Q: What does HSE06 hybrid DFT give for Fe 2p3/2 core electrons in calcite-type iron borate?
A: The E$_B$ referred to the valence-band maximum (VBM) is 707.49 eV.

Q: What does HSE06 hybrid DFT give for the Zr 3d5/2 core level of 1T-ZrS2 in P-3m1?
A: The E$_B$ referred to the valence-band maximum (VBM) is 179.25 eV.